DFT results

Q: What does PBEsol+DMFT give for HfNiAuAl (P-3m1)?
A: The γel is 5.012 mJ/(mol K²).

Task: estimate the DFT-r2SCAN result for TaTiW2 (Fm-3m).
Answer: lowest ω_opt(Γ) (< 0 if imaginary) 135.9 cm⁻¹, directionally averaged linear coefficient of thermal expansion (CTE) at 300 K 6.307 ppm/°C, Grüneisen parameter at 300 K 1.737, CP(T = 300 K) 98.72 J/(mol K) and entropy at 298.15 K 141.08 J/(mol K)

Q: What does r2SCAN+rVV10 give for CrIrTe4 (C2/m)?
A: The E_above_hull is 66 meV per atom, the cohesive energy Ec is 3.86 eV atom⁻¹, the Fermi-level density of states is 0.52 per eV per atom, the γ_band is 7.38 mJ/(mol K²), the theoretical density is 8.29 g cm⁻³ and the formation energy with SOC is -0.303 eV atom⁻¹.

Task: estimate the DFT-r2SCAN result for La4AlSi3 (Pmm2).
Answer: E_above_hull 17 meV per atom, cohesive energy Ec 4.90 eV atom⁻¹, Fermi-level density of states 0.55 per eV per atom, γ_band 10.40 mJ/(mol K²) and theoretical density 5.15 g cm⁻³

Task: estimate the DFT-r2SCAN result for Y4RhAl (F-43m).
Answer: vibrational entropy at 50 K 28.2 J/(mol K), vibrational entropy at 100 K 87.6 J/(mol K), vibrational entropy at 200 K 175.2 J/(mol K), vibrational entropy at 298 K 231.6 J/(mol K), vibrational entropy at 600 K 334.2 J/(mol K) and vibrational entropy at 1000 K 410.4 J/(mol K)

Q: What does PBEsol+DMFT give for Co8Al(001) surface (I4/mmm) (5.2 Å film)?
A: The γel is 325.80 mJ/(mol K²).

Task: estimate the DFT-r2SCAN result for B2AsP (I-42d).
Answer: CV,m at 50 K 3.6 J/(mol K), CV,m at 100 K 18.0 J/(mol K), CV,m at 200 K 44.0 J/(mol K), CV,m at 298 K 62.8 J/(mol K), CV,m at 600 K 87.2 J/(mol K) and CV,m at 1000 K 94.8 J/(mol K)

Q: What does DFT-r2SCAN give for NbZn16 (Cmcm)?
A: The E_above_hull is 0.0 meV per atom, the cohesive energy Ec is 1.82 eV atom⁻¹, the Fermi-level density of states is 0.21 per eV per atom, the γ_band is 8.7 mJ/(mol K²) and the theoretical density is 7.68 g cm⁻³.